First-principles data

Task: estimate the vdW-DF-cx result for ScInSe2 (space group P63/mmc).
Answer: V/N 24.5 Å3/atom

Q: What does r2SCAN+D4 give for tellurium(IV) oxide(2 0 -1) (space group P21/c, #14)?
A: The surface energy γ is 0.28 J/m^2.

Q: What does r2SCAN meta-GGA give for a neutral Ga vacancy (site 2 of 4) in Ce2NiGa10 (space group I4/mmm) (26-atom cell, from the pure elements) (remark: doubtful: it includes the strain energy of another functional's geometry)?
A: The E_f is -0.09 eV.

Task: estimate the r2SCAN meta-GGA result for Bi2RuO6 (space group P42/mnm) (remark: without LO-TO splitting).
Answer: highest phonon wavenumber at q = 0 (without LO–TO splitting) 623 cm^-1

Q: What does r2SCAN+rVV10 shifted to the HSE06 gap give for Br2GdI4Rb3 (space group C2, #5)?
A: The E_onset (direct absorption, α = 1/μm) is 4.62 eV, the calculated onset energy in excess of the band gap E_g is 0.10 eV, the E_onset (direct absorption, α = 10/μm) is 5.70 eV, the direct-transition absorption coefficient α(589 nm) is 0.00 per μm and the theoretical maximum power conversion efficiency of a 0.5 μm thick solar cell from direct absorption is 0.0 %.

Q: What does r2SCAN meta-GGA give for SrRuZnGa2 (space group P4/mmm)?
A: The magnitude of e²qQ/h at the Ru site is 9.93 MHz, the highest ν_NQR(Ru) is 2.98 MHz, the zinc electric field gradient (V_zz) is -14.0 ×10²¹ V/m², the EFG asymmetry parameter η at the Zn site is 0.00, the magnitude of e²qQ/h at the Zn site is 41.3 MHz and the highest ν_NQR(Zn) is 12.4 MHz.

Q: What does r2SCAN+rVV10 give for HoSe4U (space group C2/m, #12)?
A: The hole effective mass m_h* at 5° from the (001) normal is 0.57 mₑ, the hole effective mass along the b axis is 1.8 mₑ and the hole effective mass m_h* at 5° from [100] is 2.7 mₑ.

Q: What does r2SCAN meta-GGA give for GeNi3Si2Ti3 (space group P-62m, #189)?
A: The V/N is 13.2 Å3/atom.

Q: What does r2SCANh give for Be4CaMgP4 (space group P-3m1, #164)?
A: The calculated bandgap energy is 1.40 eV.

Task: estimate the HSEsol result for AlB2N3 (space group Imm2, #44) ([010] axis strained uniaxially by -0.5%).
Answer: calculated bandgap energy 4.32 eV

Task: estimate the r2SCAN meta-GGA result for FeNi4Rh4 (space group I4/mmm, #139).
Answer: enthalpy of formation -0.01 eV per atom

Task: estimate the HSE06 hybrid DFT result for Ag2HfTe4Zn (space group I-42m, #121).
Answer: calculated bandgap energy 1.33 eV

Q: What does r2SCAN+rVV10 give for RuBr3F (space group P2/c)?
A: The minimum ruthenium–fluorine bond distance d_min is 2.06 Å and the minimum ruthenium–bromine bond distance d_min is 2.35 Å.

Q: What does r2SCAN meta-GGA give for MoPtRhRu (space group Pmmm, #47)?
A: The DOS at E_F with SOC is 0.91 per eV per atom.

Q: What does HSEsol give for BaCa2O6Rb2Th (space group C2/m, #12)?
A: The calculated smallest direct gap is 4.41 eV, the density ρ is 5.76 g/cm^3 and the energy relative to competing phases is 42 meV/atom.

Q: What does r2SCAN meta-GGA give for Au4CaMg2 (space group I4/mmm, #139)?
A: The real part of the relative permittivity at 633 nm is -4.5 and the dielectric loss factor ε″ at 633 nm wavelength is 21.

Task: estimate the DFT (PBEsol) result for Te substituting for Cu in triclinic CuWO4 (space group P-1) (1 in 4) (remark: not the ground state).
Answer: DOS near E_F (about ±0.4 eV) 0.293 states/eV per atom, spin polarization around the Fermi energy -51.51 %, M_tot per cell 1 Bohr magnetons and largest single-site spin moment (m_max) 0.311 Bohr magnetons

Task: estimate the r2SCAN+rVV10 result for Br5GeRb2Tl (space group Cmc21, #36).
Answer: thallium electric field gradient (V_zz) 8.75 ×10²¹ V/m², EFG asymmetry parameter η at the Tl site 0.19, germanium electric field gradient (V_zz) -4.78 ×10²¹ V/m², EFG asymmetry parameter η at the Ge site 0.54, magnitude of e²qQ/h at the Ge site 22.7 MHz and highest ν_NQR(Ge) 3.69 MHz

Task: estimate the r2SCAN meta-GGA result for OSc3Zn3 (space group Fd-3m, #227).
Answer: real part of the relative permittivity at 633 nm -4.6 and dielectric loss factor ε″ at 633 nm wavelength 16

Q: What does r2SCAN+U give for FLi2NiO4P (space group Pnma, #62)?
A: The average net Bader charge per Li atom is 0.91 e, the average net Bader charge per Ni atom is 1.41 e, the average net Bader charge per P atom is 3.88 e, the average net Bader charge per O atom is -1.57 e and the average net Bader charge per F atom is -0.83 e.

Q: What does r2SCAN meta-GGA give for SnSr(0 0 1) (space group Cmcm, #63) (terminated by SnSr over SnSr)?
A: The surface energy γ is 0.59 J/m^2.

Task: estimate the r2SCAN meta-GGA result for CaCuMg4 (space group Pmma, #51).
Answer: absorption cross section per particle volume (C_abs/V) for a small sphere immersed in water, 400 to 700 nm 15 μm²/μm³ and absorption cross section per particle volume (C_abs/V) for a small sphere immersed in water, 700 to 1350 nm 3.4 μm²/μm³

Task: estimate the r2SCAN+U+rVV10 result for CoF7In (space group Pnma, #62).
Answer: calculated bandgap energy 2.03 eV

Task: estimate the r2SCAN+U result for Cl9RbW3 (space group P-3, #147).
Answer: energy above the convex hull 142 meV/atom and density ρ 4.67 g/cm^3